crystal & space group & case & theory & mean lattice thermal conductivity at 300 K by the Boltzmann equation in r2SCAN, with one element's mass changed [W/(m K)] & lattice thermal conductivity in its best direction at 300 K by the Boltzmann equation in r2SCAN, with one element's mass changed [W/(m K)] & lattice thermal conductivity in its worst direction at 300 K by the Boltzmann equation in r2SCAN, with one element's mass changed [W/(m K)] & ratio of the best direction's lattice thermal conductivity to the worst's at 300 K by the Boltzmann equation in r2SCAN, with one element's mass changed & mean lattice thermal conductivity with one isotope of each element at 300 K by the Boltzmann equation in r2SCAN, with one element's mass changed [W/(m K)] & mean width of the phonons, as a share of their frequency, at 300 K by the Boltzmann equation in r2SCAN, with one element's mass changed [%] \\
\hline
ordered AgGa0.5Al0.5S2 & I-4 & temperature: 300, mass of: Al, mass: 69.7 & Boltzmann equation in r2SCAN, with Al's mass set to 69.7 & 1.01 & 1.06 & 0.93 & 1.13 & 1.02 & 3.66 \\
HgZn3Se4 & P-43m & temperature: 300, grain: 50, mass of: Hg, mass: 65.4 & Boltzmann equation in r2SCAN+rVV10, with Hg's mass set to 65.4 & 4.59 & 4.59 & 4.59 & 1.00 & 4.67 & 2.10 \\
delafossite CuInO2 & R-3m & temperature: 300, mass of: In, mass: 45.0 & Boltzmann equation in r2SCAN, with In's mass set to 45 & 32.08 & 44.96 & 25.64 & 1.75 & 33.10 & 1.01 \\
Ca6N3I2Br & P-3m1 & temperature: 300, grain: 20, mass of: Ca, mass: 87.6 & Boltzmann equation in r2SCAN, with Ca's mass set to 87.6 & 3.61 & 4.46 & 1.92 & 2.32 & 3.65 & 2.90 \\
Ca2ZnTe2S & Cmc21 & temperature: 300, mass of: Te, mass: 57.4 & Boltzmann equation in r2SCAN, with Te's mass set to 57.4 & 2.91 & 3.70 & 2.43 & 1.52 & 2.93 & 2.58 \\
ordered LiIn0.5Al0.5Se2 & I-4 & temperature: 300, mass of: Li, mass: 107.9 & Boltzmann equation in r2SCAN+rVV10, with Li's mass set to 107.9 & 3.55 & 4.15 & 3.26 & 1.27 & 3.65 & 1.70 \\
BaCaMgP2 & Cmc21 & temperature: 300, mass of: Ba, mass: 40.1 & Boltzmann equation in r2SCAN, with Ba's mass set to 40.1 & 3.46 & 4.60 & 2.65 & 1.74 & 3.50 & 1.38 \\
CuAu-ordered Ga0.5Al0.5N & - & temperature: 300, grain: 20, mass of: Ga, mass: 27.0 & Boltzmann equation in r2SCAN, with Ga's mass set to 27 & 236.63 & 239.86 & 230.19 & 1.04 & 247.07 & 0.20 \\
In2P3N7 & P-421m & temperature: 300, mass of: In, mass: 31.0 & Boltzmann equation in r2SCAN, with In's mass set to 31 & 3.60 & 3.90 & 3.01 & 1.30 & 3.62 & 4.28 \\